Computed values

At the Meep, on r2SCAN level, GdNiAl (#189) shows a wire-grid polarizer extinction ratio at 365 nm of 27.4 dB and a wire-grid polarizer transmittance at 365 nm of 66 %. At the Meep, on r2SCAN with the gap of HSE06 level, half-Heusler LiInSi shows a wire-grid polarizer extinction ratio at 365 nm of 51.3 dB and a wire-grid polarizer transmittance at 365 nm of 55 %.